monoclinic C$_{12}$H$_{12}$CdCl$_{2}$N$_{2}$ (space group C2/c, #15) / r2SCAN+rVV10 / elastic constant (C11): 22.1 GPa / elastic constant (C12): 8.3 GPa / elastic constant (C13): 13.4 GPa / elastic constant (C22): 37.3 GPa / elastic constant (C23): 9.4 GPa / elastic constant (C33): 21.1 GPa
triclinic Sr$_{6}$MnInB$_{6}$O$_{18}$ (space group P-1, #2) / r2SCAN+U / electron density of states mass: 9.2 m_e / effective density of conduction states at 300 K: 6.9e+20 per cm³ / distance to the next conduction band of its spin: 2.47 eV / distance to the conduction bottom of the other spin: 1.99 eV / hole mass: 16 m_e / hole density of states mass: 6.6 m_e
monoclinic PtCo$_{2}$ (space group C2/m, #12), parallel spin alignment / MVS / largest spin moment on one atom: 1.957 μB
monoclinic ordered Hg$_{0.25}$Zn$_{0.75}$S$_{0.5}$Se$_{0.5}$ (space group Pm, #6) / MACE-MPA-0 (machine-learned potential) / bulk modulus: 58 GPa
monoclinic CaTa$_{2}$O$_{21}$P$_{6}$ (space group C2/m, #12), calcium on the tantalum site, Wyckoff site 4g, x = 0, y = 0.24, z = 0, growth conditions minimizing the defect's E$_{form}$ / r2SCAN with HSE06 band edges (remark: further charges may be stable) / formation energy with Fermi level at valence band top (charge 0): 6.09 eV / formation energy with Fermi level at valence band top (charge -1): 7.65 eV / formation energy with Fermi level at valence band top (charge -2): 9.52 eV / formation energy with Fermi level at valence band top (charge -3): 11.95 eV
monoclinic USr$_{2}$P$_{3}$ (space group C2/m, #12) / r2SCAN+rVV10 / mean Bader basin volume (Sr): 19.4 Å³ / mean Bader basin volume (U): 20.5 Å³ / mean Bader basin volume (P): 33.1 Å³
cubic Au$_{6}$Ca$_{2}$Si (space group Fm-3m, #225) / r2SCAN meta-GGA / states at the Fermi level per eV per atom of its element (Ca 3d): 0.26 / states at the Fermi level per eV per atom of its element (Au 5d): 0.069 / states at the Fermi level per eV per atom of its element (Si 3p): 0.39
hexagonal MgZr$_{4}$C$_{2}$Bi (space group P-6m2, #187) / r2SCAN meta-GGA / states at the Fermi level per eV per atom of its element (Zr 4d): 0.70 / states at the Fermi level per eV per atom of its element (C 2p): 0.095 / states at the Fermi level per eV per atom of its element (Bi 6s): 0.030 / states at the Fermi level per eV per atom of its element (Bi 6p): 0.41
USe₂Br₂ (space group P-1, no. 2), (001) surface / r2SCAN+rVV10 / surface energy: 0.11 J/m2
rhombohedral Cr$_{2}$GaC (chromium gallium carbide) (space group R-3m, #166) / r2SCAN meta-GGA / theoretical band gap: 0.00 eV [experimental value: Cr2GaC (Cr2AlC type, P63/mmc): band gap = 0 eV (a metal, no gap)]
Ca(SCN)2 (space group C2/c) / HSE06 hybrid DFT / electronic permittivity: 3.41 / refractive index: 1.85 / birefringence: 0.325 / reflectance below the gap: 0.089 / electronic polarisability: 12.9 Å³ per formula unit
CsPbI2Br (space group I4/mcm) / r2SCAN+SOC / valence spin splitting: 0.00 meV / valence spin splitting coefficient α: 0.00 eV Å / conduction split off energy: 1.57 eV / conduction spin splitting: 0.00 meV / conduction spin splitting coefficient α: 0.00 eV Å
triclinic CsTe$_{4}$Se$_{2}$ (space group P1, #1) / r2SCAN+rVV10 / formation energy: -0.33 eV/atom
trigonal MnGe$_{2}$SeTe$_{2}$ (space group P3m1, #156) / rVV10 (remark: not the ground state) / formation energy: -0.11 eV/atom
monoclinic CoCuS$_{4}$ (space group P2/m, #10) / r2SCAN meta-GGA / mean interband ε2 from 800 to 2500 nm: 14
monoclinic C$_{16}$H$_{12}$K$_{2}$O$_{6}$ (space group P2$_{1}$/c, #14), fluorine substitutional on oxygen, reduced coordinates (0.08, 0.66, 0.32), position 4e / r2SCAN+rVV10 with HSE06 band edges / transition level above valence band (+1/0): 2.68 eV / transition level below conduction band (+1/0): 2.02 eV / transition level above valence band (0/-1): 4.68 eV / transition level below conduction band (0/-1): 0.03 eV